First-principles data

| Crystal | Space group | Case | observed | Method | Remark | Result |
|---|---|---|---|---|---|---|
| Mg12Cd2Zn4Ni3O21 | Cm | - | - | r²SCAN+U | - | density 5.25 g/cm³; energy above competing phases 55 meV/atom |
| amorphous As-Se-Ge (34 at.% Se and 21 at.% Ge, balance As) | - | - | - | r²SCAN+rVV10 | a learned potential made the glass | density 4.578 g/cm³; Young's modulus 24.859 GPa; mean coordination 2.873; mean bond length 2.448 Å; formation energy -0.026 eV/atom |
| nickel zirconium oxide Ni2ZrO5 | P-1 | - | - | r²SCAN+U | - | density 5.03 g/cm³; energy above competing phases 258 meV/atom |
| In2SbTe3 | Immm | - | - | r²SCAN+rVV10 | - | density 6.66 g/cm³; energy above competing phases 88 meV/atom; cohesive energy 2.86 eV/atom; states at Fermi level 0.47 per eV per atom |
| FeCoNiCuSr2N4 | P1 | - | - | r2SCAN | - | density 5.32 g/cm³; cohesive energy 4.28 eV/atom |
| TaMnAl intermetallic | Cmcm | - | - | r2SCAN | - | density 9.73 g/cm³; energy above competing phases -26 meV/atom; cohesive energy 5.24 eV/atom; states at Fermi level 0.59 per eV per atom |
| amorphous aluminum yttrium silicon phosphorus oxide (Y/(Al+Y+Si+P) = 0.18, Si/(Al+Y+Si+P) = 0.06, P/(Al+Y+Si+P) = 0.05) | - | - | - | r²SCAN+rVV10 | a learned potential made the glass | density 3.526 g/cm³; Young's modulus 129.334 GPa; mean coordination of the cations 4.848; mean bond length 1.910 Å; formation energy -3.288 eV/atom |
| TlBiS4 | P4/mcc | no spin | - | r²SCAN+rVV10 | - | density 6.37 g/cm³; cohesive energy 3.12 eV/atom; states at Fermi level 0.011 per eV per atom |
| strontium iridium boride Sr2Ir5B4 | Fmmm | - | - | r2SCAN | - | density 12.33 g/cm³; cohesive energy 6.46 eV/atom; states at Fermi level 0.375 per eV per atom |
| RbCuAu4 intermetallic | Cmmm | - | - | r2SCAN | - | density 12.39 g/cm³; energy above competing phases 33 meV/atom; cohesive energy 3.23 eV/atom; states at Fermi level 0.20 per eV per atom |
| Sc2BC2 | I4/mmm | - | - | r2SCAN | - | density 3.50 g/cm³; energy above competing phases -21 meV/atom; cohesive energy 6.59 eV/atom; states at Fermi level 0.35 per eV per atom |
| ScHf3Zr | Cm | - | - | r2SCAN | - | density 9.762 g/cm³; mean distance to the nearest neighbour 3.150 Å; lattice constant a 10.06 Å; lattice constant b 4.485 Å; lattice constant c 7.125 Å; β of the conventional cell 134.7 ° |
| La3Ge4Si2 | C2/m | - | - | r2SCAN | elastically unstable | density 6.04 g/cm³ |
| amorphous Sb-Se-Ge (38 at.% Se and 13 at.% Ge, balance Sb) | - | - | - | r²SCAN+rVV10 | a learned potential made the glass | density 5.433 g/cm³; Young's modulus 27.160 GPa; mean coordination 2.847; mean bond length 2.682 Å; formation energy -0.055 eV/atom |
| BaGeO2 | P-1 | - | - | r2SCAN | - | density 5.44 g/cm³ |
| amorphous hafnium niobium oxide (Hf0.84Nb0.16O2.08) | - | - | - | r²SCAN+rVV10 | a learned potential made the glass | density 8.621 g/cm³; Young's modulus 144.447 GPa; mean coordination of the cations 6.352; mean bond length 2.092 Å; formation energy -3.572 eV/atom |
| Sr2ZnTl2Sn intermetallic | P3m1 | - | - | r2SCAN | - | density 7.26 g/cm³; cohesive energy 2.53 eV/atom; states at Fermi level 0.157 per eV per atom |
| CaPb5 intermetallic | Cmmm | - | - | r2SCAN | - | density 9.80 g/cm³; energy above competing phases 29 meV/atom; cohesive energy 2.94 eV/atom; states at Fermi level 0.38 per eV per atom |
| GaCa2GeN | P2_1/m | - | - | r²SCAN+rVV10 | - | density 3.94 g/cm³; energy above competing phases -20 meV/atom; cohesive energy 4.14 eV/atom |
| lanthanum yttrium cobalt carbide LaYCo2C2 | P-4m2 | - | - | r2SCAN | - | density 6.24 g/cm³; cohesive energy 5.74 eV/atom; states at Fermi level 0.456 per eV per atom |
| LaY3Co8 intermetallic | R3m | - | - | r2SCAN | - | density 7.70 g/cm³ |
| amorphous Te-Se-As (36 at.% Se and 23 at.% As, balance Te) | - | - | - | r²SCAN+rVV10 | a learned potential made the glass | density 5.04 g/cm³ |
| zinc manganese fluoride ZnMnF6 | R-3 | - | c = 13.29 Å (LiSbF6 type) | r2SCAN | - | density 4.164 g/cm³; mean distance to the nearest neighbour 1.836 Å; lattice constant a 4.938 Å; lattice constant c 13.27 Å; mean distance from the Mn site to its 6 nearest neighbours 1.810 Å |
| SrZnS2 | Pnma | - | - | r2SCAN | - | density 3.96 g/cm³; energy above competing phases 67 meV/atom; cohesive energy 3.95 eV/atom |
| niobium molybdenum hafnium oxide NbMoHf2O8 | C222 | - | - | r2SCAN | - | density 6.876 g/cm³; mean distance to the nearest neighbour 2.013 Å; lattice constant a 5.620 Å; lattice constant b 10.30 Å; lattice constant c 5.622 Å; mean distance from Hf to its 6 nearest neighbours 2.071 Å |
| HfVI6 | P-31m | - | - | r²SCAN+U | - | density 5.00 g/cm³; energy above competing phases -1 meV/atom |
| amorphous Zr77Ti23 oxide | - | - | - | r²SCAN+rVV10 | a learned potential made the glass | density 5.29 g/cm³ |
| BaCa3O8 | P2/c | - | - | r2SCAN | - | density 3.91 g/cm³; energy above competing phases 32 meV/atom; cohesive energy 4.70 eV/atom |
| titanium chromium cobalt silicide Ti3CrCo4Si4 | Pm | - | - | r2SCAN | - | density 5.96 g/cm³; energy above competing phases 6 meV/atom; cohesive energy 5.25 eV/atom; states at Fermi level 0.42 per eV per atom |
| La2PdZn4Ga3 | P-4m2 | - | - | r2SCAN | - | density 7.29 g/cm³ |
| NbO (niobium monoxide) | Pm-3m | - | density 7.3 g/cm³ (cubic, theoretical density), cohesive energy 7.3 eV per atom (heat of atomization of crystalline solid) | r2SCAN | - | density 7.23 g/cm³; energy above competing phases -51 meV/atom; cohesive energy 6.85 eV/atom; states at Fermi level 0.35 per eV per atom |
| calcium lanthanum carbide CaLaC | C2/m | - | - | r2SCAN | - | density 3.36 g/cm³; energy above competing phases 5 meV/atom; cohesive energy 4.73 eV/atom; states at Fermi level 0.61 per eV per atom |